Calculated properties

* NaP4N7 in C2/c, no. 15, (100)-oriented surface: DFT-r2SCAN surface ionization potential (IP) 5.5 eV